Within r²SCAN+DMFT at 600 K with no U on the anions, paramagnetic, at long wavelengths, ScV2O6 (P-1, no. 2) (double counting: following, bands: r2scan, kelvin: 600, wavelength: 633) is found to have a n(ω→0) from DMFT of 2.915. Within GGA-PBEsol, K3Rb3H4F2 (C2, no. 5) is found to have a lowest Γ-point phonon frequency excluding acoustic modes (imaginary reported as negative) of 62.12 cm^-1, an orientationally averaged electronic relative permittivity ε_r,∞ of 2.603 and a mean long-wavelength refractive index of 1.613.